With r2SCAN, we obtain for Sc2GeTe (space group P63/mmc, hexagonal) (+3.6% axial strain in the [11-20] direction) a lowest optical phonon at the zone centre (negative if imaginary) of 74.40 cm⁻¹. Calculations on sodium nickel iridium oxide (Na2NiIrO4) (space group P2/m, monoclinic) with HSE06 yield a sizes of the largest moments within atomic spheres (Ni) of 1.68 μB and a sizes of the largest moments within atomic spheres (Ir) of 0.49 μB. Calculations on Gd3NiSb3 (space group Imm2) with r2SCAN yield a formation energy of -1.16 eV per atom. Calculations on thallium plutonium tin chloride (TlPuSn2Cl8) (space group P-1, triclinic) with r2SCAN+rVV10 yield a magnetisation of 0.16 T. Calculations on palladium telluride (Pd8Te) (space group I4/mmm, tetragonal) with r2SCAN yield a density of states within about 0.2 eV of the Fermi level of 0.980 states/eV per atom. Calculations on nickel(II) telluride (space group R3m, rhombohedral) with r2SCAN yield a computed band gap of 0.00 eV. With r2SCAN, we obtain for hafnium tantalum carbide (HfTaC2) (space group I41/amd, tetragonal) a formation energy of -0.92 eV per atom. Calculations on tantalum iridium gallium antimonide (Ta2Ir2GaSb) (space group I-42d, tetragonal) with r2SCAN yield a rms displacement at 298 K (Ta, c) of 0.054 Å, a rms displacement at 298 K (Ta, perpendicular to c) of 0.054 Å, a rms displacement at 298 K (Ir, c) of 0.055 Å, a rms displacement at 298 K (Ir, perpendicular to c) of 0.055 Å, a rms displacement at 298 K (Ga, c) of 0.067 Å and a rms displacement at 298 K (Ga, perpendicular to c) of 0.070 Å. Calculations on rubidium lithium plutonium bromide (RbLiPu2Br8) (space group P2/m, monoclinic) with r2SCAN+rVV10 yield a magnetisation of 0.28 T. Calculations on the point defect Li_{Ca} in Ca4GeP4 (space group P42/nmc, tetragonal) with r2SCAN with HSE06 band edges (remark: further charges may be stable) yield a transition level above valence band (0/-1) of 0.25 eV and a transition level below conduction band (0/-1) of 0.56 eV. With r2SCAN, we obtain for Ag2HgGeS4 (space group I-42m, tetragonal) an elastic constant (C11) of 73.0 GPa, an elastic constant (C12) of 54.5 GPa, an elastic constant (C13) of 53.6 GPa, an elastic constant (C33) of 76.8 GPa, an elastic constant (C44) of 19.9 GPa and an elastic constant (C66) of 25.8 GPa. Calculations on Tl3SbCl6 (space group P21/c, monoclinic) with r2SCAN+rVV10 yield a mean Bader basin volume (Tl) of 31.0 Å³, a mean Bader basin volume (Sb) of 18.3 Å³ and a mean Bader basin volume (Cl) of 32.0 Å³.